Computed values

Mg2CdZnSe4 [I-42m, No. 121]
functional: GGA-PBEsol
lowest q = 0 optical phonon frequency ν_opt (minus sign if imaginary): 59.53 cm-1
average high-frequency dielectric constant: 5.984
mean κ_lat (T = 300 K): 6.466 W m-1 K-1
basal-plane (⊥ c) lattice thermal conductivity at T = 300 K: 6.864 W m-1 K-1
average κ_L at 300 K (isotopically pure): 6.663 W m-1 K-1
long-wavelength refractive index n_∞ averaged over polarisation directions: 2.446

Na3LuF6 [R3, No. 146]
functional: HSE06
lowest q = 0 optical phonon frequency ν_opt (minus sign if imaginary): 126.7 cm-1

V2Al3 [C2/m, No. 12], +2% uniaxial strain along [001]
functional: PET-OMAD-S (machine-learned potential)
lowest q = 0 optical phonon frequency ν_opt (minus sign if imaginary): 191.8 cm-1

RbMgBiCl6 [P312, No. 149]
functional: PET-OMAD-S (machine-learned potential)
lowest q = 0 optical phonon frequency ν_opt (minus sign if imaginary): 29.94 cm-1

CdMg2ZnSeTe3 [Amm2]
functional: GGA-PBEsol
lowest q = 0 optical phonon frequency ν_opt (minus sign if imaginary): 26.61 cm-1

C8H4Cl2N2 [C2/c, No. 15]
functional: PET-MAD-S 1.6+D3(BJ) (machine-learned potential)
lowest q = 0 optical phonon frequency ν_opt (minus sign if imaginary): 35.80 cm-1

ilmenite-type nickel titanate, -1.5% uniaxial strain along [0001]
functional: HSE06
remark: not the ground state
lowest q = 0 optical phonon frequency ν_opt (minus sign if imaginary): 194.9 cm-1

SrPtSb2 [Cmmm, No. 65]
functional: HSE06
lowest q = 0 optical phonon frequency ν_opt (minus sign if imaginary): 32.26 cm-1

MgAgAsO4 [Cmcm, No. 63]
functional: MACE-MPA-0+D3(BJ) (machine-learned potential)
lowest q = 0 optical phonon frequency ν_opt (minus sign if imaginary): 41.90 cm-1

CaMg2As2O8 [P-3], on the lattice of CaMg2P2O8
functional: GGA-PBEsol
lowest q = 0 optical phonon frequency ν_opt (minus sign if imaginary): -96.03 cm-1
average high-frequency dielectric constant: 2.810
long-wavelength refractive index n_∞ averaged over polarisation directions: 1.676
birefringence n_∥ − n_⊥ relative to the optic axis: -0.002

Ti2PtPd3 [Pmm2, No. 25]
functional: r²SCAN
remark: doubtful: it relaxed to a cell whose proportions differ from the given one's by over 8%
lowest q = 0 optical phonon frequency ν_opt (minus sign if imaginary): 74.29 cm-1

C6H15N3O7 [P21, No. 4]
functional: r2SCAN+D3(BJ)
lowest q = 0 optical phonon frequency ν_opt (minus sign if imaginary): 47.61 cm-1

TiCo2Pt [P4/mmm, No. 123]
functional: r²SCAN
remark: doubtful
lowest q = 0 optical phonon frequency ν_opt (minus sign if imaginary): 141.4 cm-1

Sr2AlAsO6 [Fm-3m, No. 225], +2% uniaxial strain along [111], other dimensions held
functional: r²SCAN
lowest q = 0 optical phonon frequency ν_opt (minus sign if imaginary): 115.1 cm-1
average high-frequency dielectric constant: 3.829
long-wavelength refractive index n_∞ averaged over polarisation directions: 1.957

In4GaPSb4 [R3m, No. 160]
functional: PET-MAD-S 1.6 (machine-learned potential)
lowest q = 0 optical phonon frequency ν_opt (minus sign if imaginary): 27.59 cm-1

GeSbTe3 [R3m, No. 160], -1.6% uniaxial strain along [1-100]
functional: rVV10
lowest q = 0 optical phonon frequency ν_opt (minus sign if imaginary): 36.37 cm-1

indium monoselenide [C2/m, No. 12], -3% uniaxial strain along [001]
functional: rVV10
remark: doubtful: it relaxed to a cell whose proportions differ from the given one's by over 8%
lowest q = 0 optical phonon frequency ν_opt (minus sign if imaginary): 47.27 cm-1

Nb4GeSn3 [P-43m]
functional: GGA-PBEsol
lowest q = 0 optical phonon frequency ν_opt (minus sign if imaginary): -70.60 cm-1

LaCoAl5 [P4/mmm, No. 123], at 1.5 GPa
functional: GGA-PBEsol
lowest q = 0 optical phonon frequency ν_opt (minus sign if imaginary): 145.4 cm-1

Mg4GaNbO8 [F-43m, No. 216]
functional: PET-MAD-S 1.6 (machine-learned potential)
lowest q = 0 optical phonon frequency ν_opt (minus sign if imaginary): 152.1 cm-1
mean κ_lat (T = 300 K): 11.49 W m-1 K-1
average κ_L at 300 K (isotopically pure): 11.60 W m-1 K-1

Hf2PtS6 [P-3m1, No. 164], -2% uniaxial strain along [11-20]
functional: r2SCAN+D3(BJ)
lowest q = 0 optical phonon frequency ν_opt (minus sign if imaginary): 21.43 cm-1

Cs2PdH6 [Fm-3m, No. 225]
functional: LDA
lowest q = 0 optical phonon frequency ν_opt (minus sign if imaginary): 61.36 cm-1
average high-frequency dielectric constant: 3.069
long-wavelength refractive index n_∞ averaged over polarisation directions: 1.752
birefringence n_∥ − n_⊥ relative to the optic axis: 0.000

GeH3Cl [Cmc21], at 4.5 GPa
functional: rev-vdW-DF2
lowest q = 0 optical phonon frequency ν_opt (minus sign if imaginary): 64.57 cm-1

B20 RuGe [P213], -2% uniaxial strain along [001]
functional: r²SCAN
lowest q = 0 optical phonon frequency ν_opt (minus sign if imaginary): 117.6 cm-1